Calculated properties

formula  symmetry  functional  result
LaAuS$_2$  C2/m  MACE-MPA-0 (machine-learned potential)  unit cell volume (Z = 2) 230.8 Å³; volume per atom 28.86 Å³
cubic dimagnesium stannide  -  DFT (r2SCAN)  unit cell volume 307.6 Å³; number of formula units Z 4
BiSbSeTe$_2$  R3m  revPBE+D3(BJ)  unit cell volume (hexagonal axes) 462.7 Å³; number of atoms in the cell 15; volume per atom 30.84 Å³
lanthanum(III) hydride  Fm$\bar{3}$m  DFT (PBEsol)  unit cell volume 165.8 Å³; number of formula units Z 4
Zr$_4$PdPt$_3$Si$_4$  Pm  DFT (PBE)  unit cell volume 198.7 Å³; number of atoms in the cell 12
Cd$_3$AlB$_8$  P6/mmm  r2SCAN+rVV10  unit cell volume 125.3 Å³; number of formula units Z 1
CdPbPo$_2$  R$\bar{3}$m  r2SCAN+rVV10  unit cell volume (hexagonal axes) 394.8 Å³; number of atoms in the cell 12
beryllium telluride  P$\bar{3}$m1  optB86b-vdW  unit cell volume 93.76 Å³; number of formula units Z 2
Ni6Cr2O9  P-31m  hybrid DFT (HSE06)  unit cell volume 160.8 Å³; number of atoms in the cell 17
Li$_2$CAs$_2$  I4/mmm  DFT (r2SCAN)  unit cell volume 270.0 Å³; number of formula units Z 2; volume per atom 27.00 Å³
ZrHfPt  P4/nmm  DFT (r2SCAN)  unit cell volume 117.5 Å³; number of atoms in the cell 6; volume per atom 19.59 Å³
Al₂GaInO₆  R3  revPBE  unit cell volume (hexagonal axes) 307.8 Å³; number of formula units Z 3
AgAuO$_2$  C2/m  r2SCAN+rVV10  unit cell volume (Z = 2) 111.8 Å³
TiVMo$_2$Pd$_2$  Imma  r2SCAN+SOC  unit cell volume 360.7 Å³; number of atoms in the cell 24
ScZrTaO6  P42nm  r2SCAN+D3(BJ)  unit cell volume 217.8 Å³; number of atoms in the cell 18
AsP$_3$  R3m  rev-vdW-DF2  unit cell volume (hexagonal axes, 12 atoms) 237.9 Å³